Computed values

With r2SCAN meta-GGA, we obtain for In2VCl5Br (space group I4mm) (remark: another spin order may be lower) a net moment of 1.00 μB/formula unit. With r2SCAN meta-GGA, we obtain for Ti7SnO (space group P3m1) a net moment of 0.00 μB/formula unit. Calculations on Cs2WS4 (space group Pnma) with HSE06+D3 yield a net moment of 0.00 μB/formula unit. Calculations on Gd4PdSb4 (space group R3m) with r2SCAN meta-GGA (remark: the magnetic order is undecided) yield a net moment of 0.00 μB/formula unit. With r2SCAN meta-GGA, we obtain for Co2NiGe2 (space group Pmma) a net moment of 0.74 μB/formula unit. Calculations on Ti3Rh2CoAl3 (space group P-62m) with r2SCAN meta-GGA (remark: another spin order may be lower) yield a net moment of 0.51 μB/formula unit. Calculations on tetragonal AgTaO3 with r2SCAN meta-GGA yield a net moment of 0.00 μB/formula unit. Calculations on NbP (space group I41md) with DFT (PBEsol) yield a net moment of 0.00 μB/formula unit. Calculations on Al5CrO6(OH)6 (space group Pm) with r2SCAN+U yield a net moment of 0.00 μB/formula unit. With r2SCAN meta-GGA, we obtain for BeCr2Se4 (space group Fd-3m) a net moment of 0.00 μB/formula unit. Calculations on Ba2NiPt4Sb3 (space group P-4m2) with r2SCAN meta-GGA yield a net moment of 0.00 μB/formula unit. With r2SCAN meta-GGA, we obtain for ScAl7O12 (space group R-3) a net moment of 0.00 μB/formula unit. Calculations on Ba3Ge2N2 (space group P21/m) with r2SCAN+rVV10 yield a net moment of 0.00 μB/formula unit. With r2SCAN meta-GGA, we obtain for Mn2BiSb (space group P-6m2) a net moment of 7.7 μB/formula unit. Calculations on MnCoNi6 (space group P4/mmm) with r2SCAN meta-GGA yield a net moment of 9.70 μB/formula unit. Calculations on Li2SnSe3 (space group R-3) with r2SCAN+rVV10 yield a net moment of 0.00 μB/formula unit. Calculations on Pt4AuNi5 (space group P4/mmm) with r2SCAN meta-GGA yield a net moment of 5.75 μB/formula unit. With r2SCAN meta-GGA, we obtain for YTh2S4 (space group P4/mmm) a net moment of 0.00 μB/formula unit. With r2SCAN meta-GGA, we obtain for Zr3Cr2N5 (space group C2/m) (remark: another spin order may be lower) a net moment of 4.69 μB/formula unit. Calculations on CuSnTa2Se4 (space group R3m) with r2SCAN meta-GGA yield a net moment of 0.00 μB/formula unit. With r2SCAN meta-GGA, we obtain for Fe5Sn (space group Cmmm) a net moment of 12.68 μB/formula unit. With r2SCAN meta-GGA, we obtain for Ca2Y7Pd6 (space group R3) a net moment of 0.00 μB/formula unit. Calculations on LiMnO2 (space group R3m) with DFT (PBE) (remark: not the ground state) yield a net moment of 3.98 μB/formula unit. With r2SCAN+rVV10, we obtain for NiBSb2 (space group Cmcm) a net moment of 0.00 μB/formula unit. Calculations on Li2VSe2 (space group P-4m2) with DFT-LDA (remark: another spin order may be lower) yield a net moment of 2.96 μB/formula unit. Calculations on CaCdF4 (space group R-3m) with r2SCAN meta-GGA yield a net moment of 0.00 μB/formula unit. With r2SCAN+D4, we obtain for MoTe2 (space group P-6m2) a net moment of 0.00 μB/formula unit. With DFT (PBEsol), we obtain for Mn3Sn2O2 (space group R-3m) (remark: another spin order may be lower) a net moment of 5.00 μB/formula unit. Calculations on L12 Ni3Fe with DFT (PBE) yield a net moment of 4.85 μB/formula unit. With DFT (PBE), we obtain for BaGa (space group Cmcm) a net moment of 0.00 μB/formula unit. With r2SCAN+U, we obtain for Mn2(SO4)3 (space group C2/c) a net moment of 8.00 μB/formula unit. Calculations on La3AlVS7 (space group P63) with r2SCAN meta-GGA yield a net moment of 0.00 μB/formula unit.